DFT results

PbTe2 (P-3m1) by optB86b-vdW => net moment per formula unit 0.00 μB
Cd3Te2Cl2 (I2_13) by r2SCAN+rVV10 => net moment per formula unit 0.00 μB
Zn4Cd4S7 (F-43m) by r2SCAN => net moment per formula unit 0.00 μB
Li4OI2 (I4/mmm) by PBE => net moment per formula unit 0.00 μB
Ga3Cu7Li2 (I4/mmm) by r2SCAN => net moment per formula unit 0.00 μB
Li6CoAl3 (P4mm) by PBE => net moment per formula unit 0.46 μB
beta-nickel pyroarsenate (C2/m) by r2SCAN+U => net moment per formula unit 0.00 μB
AgPrAsP (P2_1/m) by r2SCAN+rVV10 (remark: 4f moments left out) => net moment per formula unit 0.00 μB
NaAlGe3O8 (P1) by r2SCAN => net moment per formula unit 0.00 μB
Pb3TlS4 (Pm-3m) by r2SCAN => net moment per formula unit 0.00 μB
YCrSi2O7 (Cmme) by r2SCAN (remark: another spin order may be lower) => net moment per formula unit 3.00 μB
Zn3Ti2Zr3 (P6_3/mcm) by r2SCAN => net moment per formula unit 0.00 μB
Hf7O10F8 (Pc) by HSE06 => net moment per formula unit 0.00 μB
HFeSe2 (Pnnm) by PBE (remark: another spin order may be lower) => net moment per formula unit 0.81 μB
Al4Bi2O9 (Pbam) by r2SCAN => net moment per formula unit 0.00 μB
Os2Ta2Ti (R-3m) by PBE => net moment per formula unit 0.00 μB
Ni2PtCo (C2/m) by PBEsol (remark: another spin order may be lower) => net moment per formula unit 3.5 μB
Zr2HfN4 (I-42d) by r2SCAN => net moment per formula unit 0.00 μB
pyrochlore La2Ti2O7 (Fd-3m) by r2SCAN+rVV10 => net moment per formula unit 0.00 μB
Ti2GaCuO6 (P4/mmm) by r2SCAN => net moment per formula unit 0.26 μB
WCrN2 (R-3m) by HSE06 (remark: not the ground state) => net moment per formula unit 2.96 μB
schreibersite (NiFe2P) by r2SCAN => net moment per formula unit 4.81 μB
CoCa2O2Cl2 (I4/mmm) by r2SCAN (remark: another spin order may be lower) => net moment per formula unit 2.59 μB
Mn3Br7Cl (P3m1) by r2SCAN+U+rVV10 => net moment per formula unit 13.00 μB
FeVO4 (iron vanadate) (P-1) by r2SCAN+U => net moment per formula unit 0.00 μB
NdPS (Pnma) by r2SCAN+rVV10 (remark: 4f moments left out) => net moment per formula unit 0.00 μB
VScMgO4 (Imma) by r2SCAN => net moment per formula unit 0.00 μB
Pt2PaY (Pmc2_1) by r2SCAN => net moment per formula unit 0.00 μB
ullmannite-type NiSbSe by r2SCAN+rVV10 => net moment per formula unit 0.00 μB
YCsTe2 (R-3m) by HSE06 => net moment per formula unit 0.00 μB
InZn2PN4 (Pmn2_1) by r2SCAN => net moment per formula unit 0.00 μB
Ga2Au2Mg (Pmmn) by r2SCAN+rVV10 => net moment per formula unit 0.00 μB